DFT results

HfMn6Al6 [Imm2, No. 44]
functional: r2SCAN
field gradient Vzz (Hf): 6.76 ×10²¹ V/m²
field gradient's asymmetry (Hf): 0.08
quadrupole coupling size (Hf): 551 MHz
highest NQR line (Hf): 118 MHz

Fe4Ru8Ga3Ge [R-3m, No. 166]
functional: r2SCAN
field gradient Vzz (Ge): -0.18 ×10²¹ V/m²
field gradient's asymmetry (Ge): 0.00
quadrupole coupling size (Ge): 0.832 MHz
highest NQR line (Ge): 0.139 MHz